DFT results

| formula | symmetry | case | theory | result |
|---|---|---|---|---|
| hexagonal LiAgNaSb | P6_3mc | - | AM05 | lowest optical phonon at the zone centre (negative if imaginary) 40.31 cm⁻¹ |
| trigonal SrBaLi2P2 | P-3m1 | - | PBEsol | lowest optical phonon at the zone centre (negative if imaginary) 74.14 cm⁻¹ |
| orthorhombic Al5Ir | Pmmm | +0.8% biaxial strain in the (010) plane | PET-OMAD-S (machine-learned potential) | lowest optical phonon at the zone centre (negative if imaginary) 107.4 cm⁻¹ |
| orthorhombic PdF4 | Fdd2 | - | r²SCAN+D3(BJ)-ATM | lowest optical phonon at the zone centre (negative if imaginary) 73.08 cm⁻¹; mean electronic relative permittivity 4.100; long-wavelength refractive index (mean over directions) 2.025 |
| cubic GaIn3N4 | P-43m | - | GFN1-xTB (tight binding) | lowest optical phonon at the zone centre (negative if imaginary) 87.53 cm⁻¹ |
| orthorhombic In4AsSb3 | Pmm2 | +1% biaxial strain in the (001) plane | PBEsol | lowest optical phonon at the zone centre (negative if imaginary) 36.64 cm⁻¹ |
| C40 TaGe2 | - | at 15 GPa | PET-OMAD-S (machine-learned potential) | lowest optical phonon at the zone centre (negative if imaginary) 104.9 cm⁻¹ |
| PtRh | P-6m2 | - | MACE-MPA-0 (machine-learned potential) | lowest optical phonon at the zone centre (negative if imaginary) 65.10 cm⁻¹ |
| monoclinic Ga2AlLa3Ca3Si3 | C2 | - | PET-OMat-S (machine-learned potential) | lowest optical phonon at the zone centre (negative if imaginary) 84.28 cm⁻¹ |
| monoclinic AgCuLa2Mg2P4 | Cm | - | MACE-MPA-0 (machine-learned potential) | lowest optical phonon at the zone centre (negative if imaginary) 58.82 cm⁻¹ |
| rhombohedral GaAlBaB2O7 | R3 | +1.2% uniaxial strain along [11-20] | r2SCAN | lowest optical phonon at the zone centre (negative if imaginary) 33.78 cm⁻¹; mean electronic relative permittivity 2.486; long-wavelength refractive index (mean over directions) 1.577 |
| rhombohedral ZnMg3S4 | R-3m | - | PBEsol | lowest optical phonon at the zone centre (negative if imaginary) 85.49 cm⁻¹ |